Calculated properties

| formula | space group | functional | result |
|---|---|---|---|
| ZrRhPdAl | I$\bar{4}$m2 | r2SCAN | unit cell volume (Z = 2) 127.9 Å³ |
| NaVO$_2$S | P4/mmm | PBE | unit cell volume 67.85 Å³; number of formula units Z 1; volume per atom 13.57 Å³ |
| AgAuGa$_2$Se$_4$ | Fmm2 | PBEsol | cell volume 783.4 Å³; number of formula units Z 4 |
| Si$_2$C | I$\bar{4}$m2 | PET-MAD-S 1.6 (machine-learned potential) | conventional cell volume (12 atoms) 153.7 Å³ |
| Eu$_3$Cu$_2$Se$_4$ | P$\bar{1}$ | HSE06 | conventional cell volume (36 atoms) 934.6 Å³ |
| LaNiSb$_2$ | P4/nmm | HSE06 | volume of the unit cell 194.5 Å³; number of formula units Z 2 |
| LuHfO$_2$N | P3m1 | HSE06 | unit-cell volume 61.70 Å³; number of formula units Z 1 |
| SrCaF$_2$ | R$\bar{3}$m | PET-MAD-S 1.6 (machine-learned potential) | unit-cell volume (hexagonal axes) 276.2 Å³; number of formula units Z 3 |
| LuV$_6$Si$_6$ | P6/mmm | PBE | unit cell volume (13 atoms) 188.8 Å³ |
| CsLiPr$_2$S$_4$ | Cmcm | r²SCAN+rVV10 | cell volume V 865.9 Å³; number of formula units Z 4; volume per atom 27.06 Å³ |
| Au$_2$SbAsO$_8$ | C2 | PBE | unit-cell volume (24 atoms) 426.3 Å³ |
| CeCs3F9K2 | No. 164 | r2SCAN | volume of the conventional unit cell 344.7 Å³; number of formula units Z 1 |